Simulation summary

amorphous Zr<sub>0.3333</sub>O<sub>0.6667</sub>, substitutional scandium on the zirconium site (Sc<sub>Zr</sub>), mean of the individual site values by HSE06 (remark: this method missed its lab check; a learned potential made the glass) -> vertical level position in the gap measured from E<sub>V</sub>, charge change 0 to -1 2.64 eV, E<sub>CBM</sub> − ε<sub>vert</sub>(0→-1) 2.58 eV
amorphous Si<sub>0.3333</sub>O<sub>0.6667</sub>, substitutional europium on the silicon site (Eu<sub>Si</sub>), mean of the individual site values by HSE06 (remark: this method missed its lab check; a learned potential made the glass; HSE06 spreads holes too much in silica) -> vertical level position in the gap measured from E<sub>V</sub>, charge change 0 to -1 4.43 eV, E<sub>CBM</sub> − ε<sub>vert</sub>(0→-1) 3.07 eV, vertical level position in the gap measured from E<sub>V</sub>, charge change -1 to 0 1.05 eV, E<sub>CBM</sub> − ε<sub>vert</sub>(-1→0) 6.44 eV, vertical level position in the gap measured from E<sub>V</sub>, charge change -2 to -1 5.70 eV, E<sub>CBM</sub> − ε<sub>vert</sub>(-2→-1) 1.79 eV